First-principles data

We ran DFT (r2SCAN) on Hf0.9Sc0.1O1.95 deposited on ML MoS2 (remark: a learned potential made the glass; this method failed its lab check) and found that its insulator mass density ρ is 8.464 g/cm³ and its insulator ε∞ is 4.087.
We ran DFT (r2SCAN) on amorphous BInO3 on 4H-SiC (remark: a learned potential made the glass) and found that its insulator mass density ρ is 4.615 g/cm³ and its insulator ε∞ is 3.122.
When Nd0.9Al0.1O1.5 deposited on GaN is calculated with DFT (r2SCAN) (remark: a learned potential made the glass), the insulator mass density ρ is 6.388 g/cm³ and the insulator ε∞ is 4.019.
When Ho0.7Si0.3O1.65 deposited on 4H-SiC is calculated with DFT (r2SCAN) (remark: a learned potential made the glass), the insulator mass density ρ is 6.822 g/cm³ and the insulator ε∞ is 3.325.